Computed values

Crystal & Symmetry & Case & Theory & Result \\
\hline
double perovskite Cs2AgAsCl6 & Fm-3m & - & r2SCAN+rVV10 & volume per atom 27.7 Å³ per atom \\
NiTa2Se2S3 & Cmc21 & - & r2SCAN+rVV10 & calculated density 6.72 g/cm^3; E_compound − E_competing phases 17 meV per atom; crystal binding energy relative to isolated atoms 5.50 eV per atom; density of states at the Fermi level 0.15 per eV per atom \\
RbSb(BF4)F3 & P213 & gap: HSE06, wavelength: 193, thickness: 500 & r2SCAN with independent particles and HSE06's gap & variation of the optical absorption onset with polarisation 0.00 eV; absorption coefficient at 193 nm 0.00 per μm; independent-particle electronic dielectric constant 2.13; reciprocal dispersive power 58.2 \\
TaRhPt & Ama2 & - & r2SCAN & net spin moment 0.00 μB per atom \\